Simulation summary

r²SCAN+rVV10 run on monoclinic Nb2FeS6 (No. 12) finished: average interlayer spacing = 5.957 angstrom